Calculated properties

B2 YAg
functional: PBE
volume of the unit cell: 48.36 Å³
number of formula units Z: 1

rock-salt LaP
functional: PBEsol
volume of the unit cell (Z = 4): 213.7 Å³

CoNi₃Si₄ (space group Pm)
functional: GFN1-xTB (tight binding)
volume of the unit cell (Z = 1): 106.4 Å³

BiSF (space group P63mc)
functional: BEEF-vdW
volume of the unit cell (Z = 2): 138.1 Å³

In₂CO (space group P6̄m2)
functional: PBEsol
volume of the unit cell: 61.36 Å³
number of atoms in the cell: 4

La₄RuZn₃ (space group Fmmm)
functional: r²SCAN
volume of the unit cell: 808.7 Å³
number of formula units Z: 4

In₂AlGaO₆ (space group R3)
functional: PBE
volume of the unit cell (hexagonal axes): 337.9 Å³
number of formula units Z: 3

Ba₂C (space group P4/nmm)
functional: r²SCAN
volume of the unit cell: 288.6 Å³
number of formula units Z: 2

Hf₃Zr₅Au₈In₄ (space group Amm2)
functional: HSE06
volume of the unit cell: 806.0 Å³
number of atoms in the cell: 40

Ba₂(CO₃)F₂ (space group Pbcn)
functional: r²SCAN
volume of the unit cell: 513.6 Å³
number of formula units Z: 4

Ta₆Ag₃Au (space group Amm2)
functional: EAM (force field)
remark: doubtful: it relaxed to a cell whose proportions differ from the given one's by over 8%
volume of the unit cell: 365.0 Å³
number of formula units Z: 2
volume per atom: 18.25 Å³

cubic CdS (space group F4̄3m)
functional: PBEsol
volume of the unit cell (8 atoms): 198.9 Å³
volume per atom: 24.86 Å³